Li2CaI4 (110) surface (C2/m, monoclinic), 4.3 Å slab; DFT-HSE06; E_surf: 0.2 J/m²
LuPtAl (001) surface (Pnma, orthorhombic), 11.5 Å slab; DFT-PBEsol; E_surf: 1.7 J/m²
Co2CdIn5 (110) surface (Cccm, orthorhombic); DFT-r2SCAN; E_surf: 0.8 J/m²
LiSr3RuO6 (10-11) surface (R-3c, rhombohedral), outermost layer half a layer of LiSr, subsurface O; DFT-r2SCAN; E_surf: 1.4 J/m²
ScNb2Al4 (301) surface (I4/mmm, tetragonal); DFT-r2SCAN; E_surf: 2.0 J/m²
C6H12ClCuNO5 (010) surface (Cc, monoclinic), outermost layer H, subsurface Cl, O, CuCH2, H, OH, N, O, C, C and C2H2; r²SCAN+rVV10; E_surf: 0.2 J/m²
CaNiSi3 (100) surface (I4mm, tetragonal), 6.1 Å slab; HSE12s (remark: doubtful: it includes the strain energy of another functional's geometry); E_surf: 1.1 J/m²
Ba2O (101) surface (P4/nmm, tetragonal), outermost layer Ba, subsurface O; r²SCAN+rVV10; E_surf: 0.4 J/m²
BaLa2ZnS5 (102) surface (I4/mcm, tetragonal), outermost layer La, subsurface S; DFT-r2SCAN; E_surf: 0.6 J/m²
TmIr2 (111) surface (Fd-3m, cubic), outermost layer half a layer of Ir, subsurface Tm; DFT-r2SCAN; E_surf: 2.3 J/m²
GeSb2Te4 (100) surface (Pbam, orthorhombic), outermost layer Sb, subsurface Te and Te; r²SCAN+rVV10; E_surf: 0.2 J/m²
LaAu (Pnma), (001) surface, ending in LaAu over LaAu; DFT-r2SCAN; E_surf: 0.9 J/m²